Simulation summary

## Cu4Al in P213
r²SCAN results
magnetic moment per formula unit: 0.00 μB

## Cl₈HfZr in #5
r²SCAN results
magnetic moment per formula unit: 0.00 μB

## FeGe₂MnZr in #119
GGA-PBEsol results
remark: another spin order may be lower
magnetic moment per formula unit: 3.61 μB

## Ca₂Cu₂S₅U in #12
r²SCAN results
magnetic moment per formula unit: 2.0 μB

## Sn2OF2 in C2/m
r2SCAN+rVV10 results
magnetic moment per formula unit: 0.00 μB

## tetradymite-type Sb2Te2Se in R-3m
r2SCAN+D4 results
magnetic moment per formula unit: 0.00 μB

## HfN₂Ti in #141
r²SCAN results
magnetic moment per formula unit: 0.00 μB

## HMoO₂ in #31
r²SCAN results
magnetic moment per formula unit: 0.00 μB